Calculated properties

α-Al2O3 (space group R-3c), pair made of an yttrium substitutional on aluminum and an oxygen vacancy defect by HSE06 hybrid DFT (remark: a lower state of Y_Al–v_O(+3) may be missing; shallow levels aren't counted) => highest stable charge 3 e